According to r2SCAN + spin-orbit coupling, holes in the valence band of Y3TaO7 [#63] has a maximum power factor per unit relaxation time (PF/τ) at 300 K of 7.6 ×10¹⁰ W/(m K² s), a maximum power factor per unit relaxation time (PF/τ) at 600 K of 19 ×10¹⁰ W/(m K² s) and a maximum power factor per unit relaxation time (PF/τ) at 900 K of 26 ×10¹⁰ W/(m K² s).

At the r2SCAN+rVV10 level, Ag3SiSe4 [I-42m] shows a V_zz at the Si nucleus of 0.04 ×10²¹ V/m², a V_zz at the Se nucleus of 20.1 ×10²¹ V/m² and a η of the EFG at Se of 0.03.

At the optB88-vdW level, C16H22N2O4S [#1] (at 4 gigapascals) shows an electron band mass of 0.77 m₀.

According to DFT (PBEsol), Co2Fe [C2/c] (remark: without LO-TO splitting) has a highest Γ-point phonon frequency of 309 cm^-1.

At the r2SCAN meta-GGA level, ordered Cd0.6Hg0.4Se0.4Te0.6 [#8] shows a mean atomic volume of 32.8 A^3/atom.

At the HSE06 hybrid DFT level, Fe17O18 [#2] shows a computed energy gap of 1.92 eV.

At the DFT (PBEsol) level, Ni substituting for Si in HfWSi [Pnma] (1 in 8) shows an energy of substitution of 1.37 eV.

At the r2SCAN meta-GGA level, LaMg2PtSi [I4mm] shows a resistivity–mean free path product along the worst axis of 17.8 ×10⁻¹⁶ Ω m².